Cl as an interstitial at the interface of C49-TiSi2(010) on Si0.5Ge0.5(001), 1.62×10¹⁴ per cm²
functional: DFT (r2SCAN)
remark: a lone dopant may differ; an idealized interface; this method failed its lab check
energy of segregation to the interface from within Si0.5Ge0.5: -3.17 eV
dopant energy at the interface minus that in bulk C49-TiSi2: -6.70 eV
partition energy between C49-TiSi2 and Si0.5Ge0.5 (E in C49-TiSi2 minus E in Si0.5Ge0.5): 3.53 eV

Ge substituting for Al, Ga or In at the In0.5Al0.5P/In0.5Ga0.5P(001) interface, 1.55×10¹⁴ cm⁻²
functional: hybrid DFT (HSE06)
energy of segregation to the interface from within In0.5Ga0.5P: 0.00 eV
energy of segregation to the interface from within In0.5Al0.5P: -0.01 eV
ΔE for solute transfer (bulk In0.5Ga0.5P → bulk In0.5Al0.5P): 0.01 eV

B in place of Si at the interface of Mo(110) on 4H-SiC(0001), 1.22×10¹⁴ per cm²
functional: hybrid DFT (HSE06)
remark: the reference site may not be converged; a lone dopant may differ; an idealized interface; the same calculation in r2SCAN failed its lab check on Si and Ge
E_seg (bulk 4H-SiC → interface): -1.42 eV

N in place of Ge or Si at the interface of NiSi0.5Ge0.5(10-1) on Si0.5Ge0.5(111), 0.94×10¹⁴ per cm²
functional: DFT (r2SCAN)
remark: another sort of site lies lower; a nearly equal site gives another shift; an idealized interface; this method failed its lab check
energy of segregation to the interface from within Si0.5Ge0.5: -1.77 eV
energy of segregation to the interface from within NiSi0.5Ge0.5: -2.67 eV
electron Schottky barrier height shift, doped minus undoped: -0.03 eV

Sn substituting for Al or In at the In0.5Al0.5As/InP(001) interface, 1.43×10¹⁴ cm⁻²
functional: hybrid DFT (HSE06)
energy of segregation to the interface from within InP: -0.14 eV
energy of segregation to the interface from within In0.5Al0.5As: -0.02 eV
ΔE for solute transfer (bulk InP → bulk In0.5Al0.5As): -0.12 eV

Bi in place of Si at the interface of NiSi(101) on Si(111), 1.95×10¹⁴ per cm²
functional: hybrid DFT (HSE06)
remark: an idealized interface; the same calculation in r2SCAN failed its lab check
E_seg (from bulk Si): -1.12 eV
energy of segregation to the interface from within NiSi: -1.67 eV
partitioning energy (bulk NiSi minus bulk Si): 0.54 eV
electron Schottky barrier height shift, doped minus undoped: 0.03 eV